Task: estimate the r2SCAN result for CaMnZr2N4 in No. 63.
Answer: (ρλ)_max (worst transport axis) 153 ×10⁻¹⁶ Ω m²

Task: estimate the r2SCAN result for RbEr2Cu3S5 in No. 63.
Answer: square root of the per-axis mean-square displacement (MSD) of Rb at 298 K 0.120 Å, square root of the per-axis mean-square displacement (MSD) of Er at 298 K 0.083 Å, square root of the per-axis mean-square displacement (MSD) of Cu at 298 K 0.139 Å and square root of the per-axis mean-square displacement (MSD) of S at 298 K 0.087 Å

Q: What does r2SCAN+U give for BiTiWO6 in C2?
A: The NN W–O separation is 1.90 Å, the NN Ti–O separation is 1.94 Å and the NN Bi–O separation is 2.29 Å.

Task: estimate the r2SCANh result for tribarium tungstate in No. 225.
Answer: magnetic moment 0.0 μB per atom

Task: estimate the r2SCAN+rVV10 result for P63/mmc Nb2AlC(0001) on C2/m As2Te3(100).
Answer: shortest interatomic distance across the interface 2.59 Å and interfacial dipole 0.13 eV

Q: What does r2SCAN give for Ga4NP2Sb in No. 156 (uniaxially strained by +2% along [1-100], zero transverse strain)?
A: The avg. NN distance r_NN is 2.248 Å, the shortest N nearest-neighbour distance is 1.949 Å and the longest N–neighbour distance in the first coordination sphere is 1.949 Å.

Task: estimate the PET-OMat-S+D3(BJ) (machine-learned potential) result for MgAgAlSe3 in No. 8.
Answer: polycrystalline shear modulus in the Voigt-Reuss-Hill approximation 14.04 GPa, Young's modulus (Voigt–Reuss–Hill average) 38.80 GPa, Poisson's ratio (Hill) 0.382, longitudinal acoustic velocity (polycrystalline average) 4.083 km s⁻¹, transverse acoustic velocity v_T in polycrystalline form 1.782 km s⁻¹ and Debye temperature from elastic constants 205.5 K

Task: estimate the r2SCAN result for Ca2Cu2AsSb in P-6m2 (-1.2% biaxial strain in the (10-10) plane).
Answer: minimum optical phonon frequency ω_min at the Γ point (imaginary modes negative) 61.57 cm-1

Task: estimate the r2SCAN + SOC result for hexagonal antiperovskite Ba3SbN (remark: The undoped crystal's own electrons and holes change the coefficient by 10 μV/K or more up to 10¹⁸ per cm³ at 900 K, and the second set's often at heavier doping and lower temperature too. Those values hang on the gap, and on giving electrons and holes the same relaxation time. r2SCAN usually makes a gap too narrow. HSE06 gives these bands a gap of 1.30 eV).
Answer: a-axis electrical conductivity per relaxation time σ/τ of the undoped material at 600 K 0.00024 ×10¹⁸ per Ω m s, a-axis electrical conductivity per relaxation time σ/τ of the undoped material at 900 K 0.012 ×10¹⁸ per Ω m s, intrinsic electrical conductivity in the c direction divided by the relaxation time at 600 K 0.00022 ×10¹⁸ per Ω m s and intrinsic electrical conductivity in the c direction divided by the relaxation time at 900 K 0.0093 ×10¹⁸ per Ω m s

Task: estimate the r2SCAN result for HfZrTiNi2Pd2As4 in Pm.
Answer: DOS(E_F) (with SOC) 0.12 per eV per atom

Q: What does r2SCAN with HSE06 band edges give for Cu vacancy in Y3CuSiS7 in P63 (in the growth that favours it most) (remark: further charges may be stable)?
A: The formation energy (E_F = E_g/2) is -0.12 eV.

Task: estimate the r2SCAN result for Ir2CoAl3 in No. 164.
Answer: electrical resistivity at 300 K 4 μΩ·cm

Task: estimate the r2SCAN+U result for BaYMn2O5 in P4/nmm.
Answer: formation energy -2.8 eV/atom

Q: What does r2SCAN give for eta-uranium(VI) oxide?
A: The lattice vibrational free energy at 50 K is 61 meV/atom, the lattice vibrational free energy at 100 K is 59 meV/atom, the lattice vibrational free energy at 200 K is 47 meV/atom, the lattice vibrational free energy at 298 K is 28 meV/atom, the lattice vibrational free energy at 600 K is -69 meV/atom and the lattice vibrational free energy at 1000 K is -253 meV/atom.

Task: estimate the SCAN result for Hg5ZnSeSTe4 in No. 156 (superlattice period 1 + 1) (remark: doubtful: it includes the strain energy of another functional's geometry).
Answer: formation energy -0.2 eV/atom

Task: estimate the r2SCAN+rVV10 result for amorphous Si63Zn37 oxide (remark: a learned potential made the glass).
Answer: minimum thermal conductivity at 300 K (Cahill-Pohl model) 0.94 W m⁻¹ K⁻¹, Cahill-Pohl lower limit to the thermal conductivity at high T 1.1 W m⁻¹ K⁻¹, longitudinal acoustic (LA) sound velocity v_LA 5.09 km s⁻¹ and shear wave velocity 2.87 km s⁻¹